Computed values

Formula & Symmetry & Method & Result \\
\hline
Ta₂SiC & P6₃/mmc & PBEsol & volume of the unit cell (Z = 2) 108.6 Å³ \\
Pb₂ZnSe₂Te & P-3m1 & LDA & volume of the unit cell (6 atoms) 153.4 Å³; volume per atom 25.56 Å³ \\